Computed values

Q: What does DFT (r2SCAN) give for MgInF5 [P-1]?
A: The magnetic moment is 0.00 μB/formula unit.

Task: estimate the r²SCAN+rVV10 result for monoclinic Mo1 Se6 Sn2 [C2/m] (remark: another spin order may be lower).
Answer: net magnetic moment 1.98 μB per formula unit

Q: What does DFT-PBE give for monoclinic Al8 Ti1 W2 [C2/m]?
A: The total spin moment is 0.00 μB per formula unit.

Q: What does r²SCAN+U give for ScUO3 [Pnma]?
A: The magnetic moment per formula unit is 0.00 μB.

Q: What does OFR2 give for monoclinic Cu1 F6 Rh1 [Cm] (remark: another spin order may be lower)?
A: The magnetic moment is 1.93 μB/formula unit.

Task: estimate the rev-vdW-DF2 result for tetragonal BiOI.
Answer: net moment per formula unit 0.00 μB

Task: estimate the DFT (r2SCAN) result for monoclinic O4 Ti1 V1 [P2₁/c] (remark: other calculations of this phase find no net moment).
Answer: total spin moment 1.00 μB per formula unit

Q: What does TM give for tetragonal Co2 Hf1 Pt2 Zn2 Zr1 [P4̄m2] (remark: another spin order may be lower)?
A: The net magnetic moment is 2.04 μB per formula unit.

Task: estimate the DFT (r2SCAN) result for tetragonal Ba5 Bi2 Ga1 [I4/mcm].
Answer: magnetic moment per formula unit 0.00 μB

Task: estimate the DFT (r2SCAN) result for tetragonal As32 Be16 Ge8 Rh1 Sn7 [P4̄] (remark: the magnetic order is undecided).
Answer: magnetic moment 0.89 μB per formula unit

Q: What does DFT (LDA) give for Sr2Cr2O5 [Pmmm] (remark: another spin order may be lower)?
A: The net moment per formula unit is 4.77 μB.

Q: What does hybrid DFT (HSE06) give for hexagonal Al3 C3 Sc1 [P6₃/mmc]?
A: The net magnetic moment is 0.00 μB/formula unit.

Task: estimate the DFT (r2SCAN) result for LiSrTa2O6F [Imma].
Answer: magnetic moment 0.00 μB per formula unit

Task: estimate the DFT (r2SCAN) result for monoclinic Ir1 Pd2 Pt3 [C2/m].
Answer: net moment per formula unit 0.00 μB

Task: estimate the DFT (r2SCAN) result for orthorhombic Cd1 Ga6 Hg2 Ir4 Pd2 Ru1 [Pmm2].
Answer: magnetic moment 0.00 μB/formula unit

Task: estimate the hybrid DFT (HSE06) result for tetragonal La2 O4 Zn1 [I4/mmm].
Answer: magnetic moment 0.00 μB/formula unit

Q: What does DFT (r2SCAN) give for monoclinic Au2 Ba2 In1 [C2/c]?
A: The net moment per formula unit is 0.00 μB.

Q: What does r²SCAN+U give for cubic Ba2 Hf1 Mn1 O6 [Fm3̄m]?
A: The magnetic moment is 0.00 μB/formula unit.

Q: What does DFT (r2SCAN) give for rhombohedral Co1 Pb1 Rh1 Ti1 [R3m]?
A: The magnetic moment is 0.00 μB per formula unit.

Task: estimate the DFT (r2SCAN) result for tetragonal As4 La2 Mn1 Rh3 [P4̄m2].
Answer: magnetic moment per formula unit 0.00 μB

Task: estimate the r²SCAN+U result for α-VO(SO4) [P4/n] (remark: the magnetic order is undecided).
Answer: total moment μ_tot 1.00 μB per formula unit

Q: What does DFT (r2SCAN) give for hexagonal In1 Pt2 Y1 [P6₃/mmc]?
A: The net moment m per formula unit is 0.00 μB.

Q: What does r²SCAN+rVV10 give for triclinic C₁₆H₁₈N₄Na₂O₁₂V₂ [P1̄]?
A: The magnetic moment is 0.00 μB per formula unit.

Task: estimate the rev-vdW-DF2 result for rhombohedral La4 N3 [R3̄m].
Answer: total spin moment 0.00 μB/formula unit